When Ga5AlN6 (#65) is calculated with r²SCAN, the volume is 9.2 Å^3/atom.
When Mo2CrFe3 (R-3m) is calculated with r²SCAN, the volume is 12.9 Å^3/atom.
When Sr2AuAl (#160) is calculated with r²SCAN+D3(BJ)-ATM+SOC, the volume is 35.1 Å^3/atom.
When Ba5Ga6O14 (#36) is calculated with r²SCAN, the volume is 16.2 Å^3/atom.
We ran r²SCAN on Sr2Ag4InGa3 (P-4m2) and found that its volume is 22.7 Å^3/atom.
When AgCuMgSnTe4 (I-4) (+2% uniaxial strain along [001]) is calculated with DFT-LDA, the volume is 30.7 Å^3/atom.
We ran r²SCAN on TbBeGeH (#129) and found that its volume is 13.8 Å^3/atom.
We ran HISS on BaMgPb (#129) and found that its volume is 34.0 Å^3/atom.